Calculations on In2Nb3Cl9 (space group C2/m) with DFT (r2SCAN) yield a C11 of 17.5 GPa, a C12 of 13.6 GPa, a C13 of 5.5 GPa, a C22 of 19.1 GPa, a C23 of 8.2 GPa and a C33 of 27.7 GPa.

Calculations on the Sr-Mg-Pd compound Sr₂Mg₃Pd₂ (space group C2/m, #12) with DFT (r2SCAN) yield a C11 of 56.6 GPa, a C12 of 28.7 GPa, a C13 of 26.6 GPa, a C22 of 69.0 GPa, a C23 of 41.5 GPa and a C33 of 65.3 GPa.

With DFT (r2SCAN), we obtain for tantalum rhodium boride (Ta₂Rh₆B) (space group Fm-3m, #225) a C11 of 418 GPa, a C12 of 209 GPa and a C44 of 126 GPa.

With r2SCAN+U, we obtain for silver nickel fluoride (Ag₄Ni₂F₉) (space group C2/c, #15) (remark: elastically unstable) a C46 of 6.7 GPa.

Calculations on ZnHfN2 (space group I-42d) with DFT (r2SCAN) yield a C11 of 186 GPa, a C12 of 130 GPa, a C13 of 135 GPa, a C33 of 224 GPa, a C44 of 75.3 GPa and a C66 of 70.5 GPa.

With r2SCAN+rVV10, we obtain for AgAsP₂Se₆ (space group R-3, #148) a C11 of 69.4 GPa, a C12 of 34.4 GPa, a C13 of 9.5 GPa, a C33 of 27.2 GPa, a C44 of 5.1 GPa and a C14 of 0.1 GPa.

With DFT (r2SCAN), we obtain for the Mg-Pd-Zn compound Mg₂Pd₃Zn (space group P4/mmm, #123) a C11 of 183 GPa, a C12 of 72.7 GPa, a C13 of 102 GPa, a C33 of 143 GPa, a C44 of 72.9 GPa and a C66 of 51.1 GPa.

With r2SCAN+rVV10, we obtain for C₁₀H₁₄CdN₈O₂ (space group P-1, #2) a C11 of 27.2 GPa, a C12 of 10.8 GPa, a C13 of 12.0 GPa, a C22 of 26.0 GPa, a C23 of 9.2 GPa and a C33 of 22.7 GPa.